Simulation summary

1. Ta2PtTe6 (No. 12): r2SCAN+rVV10 permittivity at 633 nm (ε1) 10, permittivity at 633 nm (ε2) 11
2. Ti6AlC4 (No. 63): r²SCAN permittivity at 633 nm (ε1) 6.5, permittivity at 633 nm (ε2) 19
3. TiRh6In5 (No. 65): r²SCAN permittivity at 633 nm (ε1) 6.4, permittivity at 633 nm (ε2) 23
4. Mg3Ga8 (No. 12): r²SCAN permittivity at 633 nm (ε1) -38, permittivity at 633 nm (ε2) 33
5. Hf3TaGa2 (No. 42): r²SCAN permittivity at 633 nm (ε1) 3.2, permittivity at 633 nm (ε2) 16
6. Sc3P2S (No. 164): r²SCAN permittivity at 633 nm (ε1) 7.7, permittivity at 633 nm (ε2) 6.7
7. Ca3Au2Al7 (No. 166): r²SCAN permittivity at 633 nm (ε1) -8.3, permittivity at 633 nm (ε2) 20
8. Ba2Pt5Si4 (No. 12): r²SCAN permittivity at 633 nm (ε1) 3.2, permittivity at 633 nm (ε2) 14